Simulation summary

According to vdW-DF2, lanthanum copper oxyselenide (LaCuOSe) (P4/nmm) has a heat of formation of -2.2 eV per atom. According to r2SCAN, Cs2NaGa3F12 (R-3m) has a heat of formation of -3.0 eV per atom. According to rev-vdW-DF2, S7Se3Sn4Zr (P3m1) has a heat of formation of -0.7 eV per atom. According to r2SCAN, Sr2Y2O5 (Pbam) has a heat of formation of -3.4 eV per atom.